Computed values

Calculations on HfZn2Sb (I-4m2) with rSCAN yield a volume of the conventional unit cell (Z = 2) of 145.3 Å³ and a volume per atom of 18.17 Å³.